Computed values

## Hf2GeN in P63/mmc, +2.4% biaxial strain in the (0001) plane, other dimensions held
LAK results
density of states within about 0.2 eV of the Fermi level: 0.360 states/eV per atom
energy relative to the unstrained cell: 19.39 meV/atom
mean in-plane stress, positive in tension: 7.897 GPa